Simulation summary

Calculations on Au2In7Sn (P1) with r2SCAN yield a mean distance from In to its 4 nearest neighbours of 2.990 Å.